Simulation summary

According to r2SCAN+D3(BJ), Zr₂HfS₂Se₄ [P3m1, no. 156] (under 1.5 GPa) has a relative volume change of -4.112 %.

According to r2SCAN, the (0001) facet of CuCaSb [P6₃/mmc, no. 194] has a specific surface energy of 0.91 J/m².

According to r2SCAN, Al₄Ir₂NiLa [R3̄m, no. 166] has a DOS at EF with SOC of 0.36 per eV per atom and an E_coh (SOC) of 5.26 eV atom⁻¹.

According to r2SCAN, Pd₃Ag₂Se₆ [C2/m, no. 12] has an ε′(633 nm) of -8.2 and a dielectric loss factor ε″ at 633 nm wavelength of 18.

According to r2SCAN, W₃VP₈ [Cm, no. 8] has a second-order elastic constant C46 of -34.0 GPa.

At the r2SCAN+rVV10 level, tetragonal lead(II) oxide (-2% [110] uniaxial strain) shows a mean lateral strain ε_lat of 0.826 %.

According to r2SCAN, indium oxide (In₂O₃) [C2/m, no. 12] has an ε(0) of 21.3.

According to r2SCAN, MgPbK₂O₄ [P2/m, no. 10] has a splitting of the top two valence bands of 0.09 eV.